Simulation summary

- half-Heusler TbNiSb: hybrid DFT (HSE06) (remark: 4f levels left out) calculated band gap Eg 0.47 eV
- AuGaClBr3 (space group P1): DD-r2SCANH calculated band gap Eg 4.97 eV
- Ce₂CoRuSi₂ (space group P4̄m2): DFT-PBEsol calculated band gap Eg 0.00 eV
- Ni3Ga2Al (space group P-3m1): DFT (r2SCAN) calculated band gap Eg 0.00 eV
- BSe (space group R-3m), at 2 GPa: PBEsol+D3 calculated band gap Eg 1.46 eV
- IrTaO₄ (space group I4₁md): DD-r2SCANH with spin-orbit coupling calculated band gap Eg 2.30 eV
- CaLaAgSeTe₂ (space group Cmcm), on the lattice of SrLaAgSeTe2: HISS+SOC calculated band gap Eg 1.71 eV
- KLiZnCl₄ (space group P2₁/m): hybrid DFT (HSE06) calculated band gap Eg 5.95 eV